Calculated properties

La2ThB6C3 in R-3m; r2SCAN+rVV10; theoretical density 6.70 g/cm^3; energy relative to competing phases 30 meV per atom; atomization energy per atom 6.86 eV per atom; density of states at the Fermi energy 0.24 per eV per atom
RhCuBr4 in P2/m, No. 10; r2SCAN+rVV10; theoretical density 5.77 g/cm^3; energy relative to competing phases 59 meV per atom; atomization energy per atom 3.08 eV per atom; density of states at the Fermi energy 0.36 per eV per atom